La2ZnPtO6 in P21/c by r2SCAN meta-GGA -> mean lattice thermal conductivity with one isotope of each element at 300 K by the Boltzmann equation in r2SCAN 4.06 W/(m K), share of the heat-carrying phonons' scattering that is by four-phonon collisions at 300 K by the Boltzmann equation in r2SCAN 6 %
ordered SnSe₀.₅S₁.₅ in R-3m, rhombohedral, temperature: 300 by r2SCAN+rVV10 -> mean lattice thermal conductivity with one isotope of each element at 300 K by the Boltzmann equation in r2SCAN 8.11 W/(m K), share of the heat-carrying phonons' scattering that is by four-phonon collisions at 300 K by the Boltzmann equation in r2SCAN 5 %, free path beyond which half of the heat is carried at 300 K by the Boltzmann equation in r2SCAN 45.8 nm
Cu₂MgSiSe₄ in Pmn2₁, orthorhombic by r2SCAN meta-GGA -> mean lattice thermal conductivity with one isotope of each element at 300 K by the Boltzmann equation in r2SCAN 3.56 W/(m K), share of the heat-carrying phonons' scattering that is by four-phonon collisions at 300 K by the Boltzmann equation in r2SCAN 13 %